When Zn3Mg3As4 [P-42m] is calculated with PET-OMat-S (machine-learned potential), the unit cell volume is 225.6 Å³ and the number of formula units Z is 1.